Calculated properties

When the (100) surface of YPt3P (P4mm) (ending in Pt2P over YPt and, on the other side, ending in YPt over Pt2P) is calculated with r2SCAN, the mean surface energy is 1.66 J/m² and the mean tensile surface stress averaged over directions is 2.3 N/m.
When the tetragonal RuIrO4(101) surface (No. 109) (terminated by half a plane of Ru, with O and RuO2 beneath and, on the other side, terminated by half a plane of Ru, with O and IrO2 beneath) is calculated with r2SCAN, the mean surface energy is 2.28 J/m² and the mean tensile surface stress averaged over directions is 0.0 N/m.
We ran r2SCAN on the tetragonal La2Au3Ga4Al(100) surface (No. 115) (LaAu2Ga2-terminated, with LaAuGa2Al beneath and, on the other side, LaAuGa2Al-terminated, with LaAu2Ga2 beneath) and found that its mean surface energy is 1.19 J/m² and its mean tensile surface stress averaged over directions is 1.8 N/m.
When the 4H hexagonal perovskite BaRhO3(0001) surface (Rh-terminated, with BaO3 beneath and, on the other side, BaO3-terminated, with Rh beneath) is calculated with r2SCAN, the mean surface energy is 1.12 J/m² and the mean tensile surface stress averaged over directions is -0.2 N/m.
We ran r2SCAN on the cubic Sc4Ir7Ge6(100) surface (No. 229) (Sc4Ir2-terminated, with Ge beneath and, on the other side, Ge-terminated, with Ir5Ge4 beneath) and found that its mean surface energy is 2.10 J/m² and its mean tensile surface stress averaged over directions is 2.3 N/m.
When the B2 NiGa(111) surface (No. 221) (Ni-terminated, with Ga beneath and, on the other side, Ga-terminated, with Ni beneath) is calculated with r2SCAN, the mean surface energy is 1.56 J/m² and the mean tensile surface stress averaged over directions is 2.9 N/m.
When the tetragonal Sc2FeRh5B2(110) surface (No. 127) (terminated by 2 Fe, with ScRh2 beneath and, on the other side, ScRh2-terminated, with B beneath) is calculated with r2SCAN, the mean surface energy is 2.37 J/m² and the mean tensile surface stress averaged over directions is 2.3 N/m.
When the tetragonal Sc3RuGa2(001) surface (No. 123) (Sc-terminated, with Ru beneath and, on the other side, Ga-terminated, with Sc beneath) is calculated with r2SCAN, the mean surface energy is 1.42 J/m² and the mean tensile surface stress averaged over directions is 1.6 N/m.
When the (10-17) surface of MgMnGa2O6 (R3) (ending in O over Mg (out of MgGa), O and Mn and, on the other side, ending in O over Ga (out of MgGa), O and GaO) is calculated with r2SCAN+U, the mean surface energy is 1.40 J/m², the filled surface states above valence top is 1.17 eV, the empty surface states below conduction bottom is 0.51 eV and the mean tensile surface stress averaged over directions is 0.9 N/m.
When the orthorhombic Ba4InIrO8(041) surface (No. 65) (BaO-terminated, with 2 O beneath and, on the other side, BaO-terminated, with In and 2 O beneath) is calculated with r2SCAN, the mean surface energy is 0.86 J/m² and the mean tensile surface stress averaged over directions is 0.5 N/m.